DFT results

With LDA, we obtain for Pd5Cd2Tl in I4/mmm (compare: mixture) a volume V calculated within the local density approximation (LDA) of 15.77 Å³ per atom and a LDA formation energy of -0.339 eV per atom.